Calculated properties

Calculations on monoclinic Mn4Al3Si5 (manganese aluminum silicide) (space group C2) (double counting: fixed, bands: r2scan, kelvin: 600) with r2SCAN+DMFT at 600 K with a fixed double counting, paramagnetic yield an E_g (DMFT, paramagnetic) of 0.0 eV, a ratio of the DMFT effective mass to the band mass of 1.45, a DMFT electronic specific heat coefficient per formula unit of 35.5 mJ/(mol K²), a largest persistent on-site moment along one axis in the paramagnetic DMFT solution of 0.51 Bohr magnetons and a largest unscreened (instantaneous) local moment along one axis within DMFT of 1.87 Bohr magnetons. With r2SCAN, we obtain for orthorhombic intermetallic LaCu6Al5 (space group Fddd) a reflectivity (450 nm) of 61 %, a reflectivity (550 nm) of 61 %, a reflectivity (633 nm) of 61 % and a reflectivity (650 nm) of 61 %.